DFT results

With r2SCAN+D3(BJ), we obtain for a neutral Cu interstitial in MoVS3Se (Pmm2) (24-atom cell, from the pure elements) a defect formation energy of -0.55 eV. With GGA-PBEsol, we obtain for a V_{Sb} (q = 0) center (site 3 of 3) in AlAs4Ga6Sb3 (Cm) (42-site supercell, all Δμ = 0 relative to the elemental phases) (remark: doubtful) a defect formation energy of 2.44 eV. Calculations on a V_{Ba} (q = 0) center in intermetallic BaPd (Cmcm) (at the Ba-rich extreme) with r²SCAN yield a defect formation energy of 2.82 eV. Calculations on a neutral S vacancy in Cd5TeS4 (I-4m2) (site 4f at 0 0.5 0.64, S-rich) with r2SCAN+rVV10 yield a defect formation energy of 2.91 eV. With r2SCAN+rVV10, we obtain for a V_{Ga} (q = 0) center in indium gallium arsenide (InGa3As4) (P-43m) (at the Ga-rich extreme) a defect formation energy of 3.53 eV. Calculations on a Sc_{Rh} (q = 0) center (4-fold site) in scandium rhodium copper boride (Sc2Rh5CuB2) (P4/mbm) (40-site supercell, all Δμ = 0 relative to the elemental phases) with HSE (remark: doubtful: it includes the strain energy of another functional's geometry) yield a defect formation energy of 1.96 eV. With MACE-MPA-0 (machine-learned potential), we obtain for a V_{O} (q = 0) center (3-fold site) in CdCl4CuH8O4 (P-1) (36-site supercell, all Δμ = 0 relative to the elemental phases) a defect formation energy of 3.99 eV. Calculations on a V_{Sr} (q = 0) center in intermetallic Sr3Ir4Sn4 (I-42m) (33-site supercell, all Δμ = 0 relative to the elemental phases) with GGA-PBEsol yield a defect formation energy of 2.45 eV.